crystal; symmetry; functional; result
La2S2Te; I4/mmm; r²SCAN; "volume of the conventional unit cell 306.3 Å³; number of formula units Z 2"
Bi2Si3O9; R3; GGA-PBE; "cell volume (hexagonal axes) 768.2 Å³; number of formula units Z 3"
Bi2PdLa; P4/nmm; N12; cell volume (8 atoms) 212.1 Å³
Zr2O; P-3m1; HSE; unit-cell volume (Z = 1) 47.65 Å³
Ir2S3; Pbcn; r2SCAN-L; "cell volume V 321.4 Å³; number of atoms in the cell 20"
Cu2GeS3; Imm2; DFT-LDA; "cell volume 208.7 Å³; number of atoms in the cell 12"
BeMg15Ge8Si8N32; P1; r2SCANh; unit cell volume (Z = 1) 697.0 Å³
Hf4SiAs; P4/mcc; r²SCAN; "cell volume (Z = 2) 224.9 Å³; volume per atom 18.74 Å³"
SnSi2; P2/m; DFT-LDA; cell volume V (12 atoms) 282.7 Å³
NiVSi; F-43m; r²SCAN; "unit cell volume (Z = 4) 161.7 Å³; volume per atom 13.47 Å³"
VPdCuP2; C2/m; r2SCAN+rVV10; "unit cell volume 280.0 Å³; number of atoms in the cell 20; volume per atom 14.00 Å³"
Si2CGe; P-4m2; PET-OMAD-S (machine-learned potential); "unit-cell volume (4 atoms) 59.91 Å³; volume per atom 14.98 Å³"
Na5H4F; C2/m; r²SCAN; "unit cell volume 267.1 Å³; number of atoms in the cell 20"
Os3CoV4; Im-3m; DFT-LDA; conventional cell volume (Z = 2) 203.5 Å³
In2Ga2Se3Te; Pm; r2SCAN+D3(BJ); "conventional cell volume 455.9 Å³; number of formula units Z 2"
Co4B3; C2/c; MACE-MPA-0 (machine-learned potential); "unit-cell volume 231.9 Å³; number of formula units Z 4"
Zr7Sr2O16; P-31m; r²SCAN; "unit cell volume 321.0 Å³; number of atoms in the cell 25"
BaPd3P2; C2/m; r2SCANh; "volume of the unit cell 440.2 Å³; number of atoms in the cell 24"
Sn2Y; Cmcm; r²SCAN; "conventional cell volume 316.6 Å³; number of atoms in the cell 12"
Cr4Sn2CN; P-3m1; WC; unit cell volume (8 atoms) 101.6 Å³
Zn2GaAlIn2O8; R3m; LDA+U; "unit-cell volume (hexagonal axes) 466.5 Å³; number of formula units Z 3"
Na7KO4; Imm2; GGA-PBEsol; "volume of the conventional unit cell 420.4 Å³; number of formula units Z 2"
CuNBr; P-3m1; r2SCAN+D3; "volume of the conventional unit cell (6 atoms) 127.7 Å³; volume per atom 21.29 Å³"
simple cubic Sn; -; revTPSS; "unit cell volume 27.86 Å³; number of atoms in the cell 1; volume per atom 27.86 Å³"